Computed values

SiSn in P-6m2
functional: r2SCAN meta-GGA
unit-cell volume: 108.5 Å³
number of formula units Z: 2
volume per atom: 27.12 Å³

Co in Fm-3m
functional: DFT (PBE)
unit-cell volume: 43.62 Å³
number of atoms in the cell: 4
volume per atom: 10.90 Å³

U$_{3}$ZrSb$_{5}$ in P6$_{3}$/mcm
functional: r²SCAN+rVV10
unit-cell volume (Z = 2): 468.2 Å³

Ti6CN5 in R32
functional: HSE06 hybrid DFT
remark: doubtful
unit-cell volume (hexagonal axes, Z = 3): 353.4 Å³

ScNiGa in P63/mmc
functional: r2SCAN meta-GGA
unit-cell volume: 93.12 Å³
number of formula units Z: 2

MnAlSi in Pnma
functional: HSE06 hybrid DFT
unit-cell volume: 140.6 Å³
number of atoms in the cell: 12

CsNa$_{11}$Th$_{6}$F$_{36}$ in R3
functional: r2SCAN meta-GGA
unit-cell volume (hexagonal axes): 2294 Å³
number of atoms in the cell: 162
volume per atom: 14.16 Å³

MnCo3Ni12 in P4/mmm
functional: DFT (PBEsol)
unit-cell volume: 168.3 Å³
number of formula units Z: 1

VHfTaC$_{3}$ in I4mm
functional: SevenNet-l3i5 (machine-learned potential)
unit-cell volume (Z = 2): 133.0 Å³

In2GaAl4N7 in Imm2
functional: PET-OMAD-S (machine-learned potential)
unit-cell volume (28 atoms): 333.3 Å³

Mg$_{2}$SnTe$_{3}$ in P$\bar{3}$m1
functional: rev-vdW-DF2
unit-cell volume: 177.0 Å³
number of atoms in the cell: 6
volume per atom: 29.50 Å³

MgVSiO4 in Cmcm
functional: r²SCAN+U
unit-cell volume (28 atoms): 301.0 Å³

CaIrIn in Pnma
functional: r2SCAN meta-GGA
unit-cell volume (12 atoms): 261.5 Å³

W$_{4}$FeNiB$_{4}$ in C2/m
functional: DFT (PBEsol)
unit-cell volume (20 atoms): 203.2 Å³
volume per atom: 10.16 Å³

Ta$_{6}$C$_{2}$N in P312
functional: MACE-MPA-0 (machine-learned potential)
unit-cell volume (Z = 1): 124.4 Å³
volume per atom: 13.82 Å³

CsCl-type nickelous oxide
functional: SevenNet-0 (machine-learned potential)
remark: not the ground state
unit-cell volume: 17.17 Å³
number of atoms in the cell: 2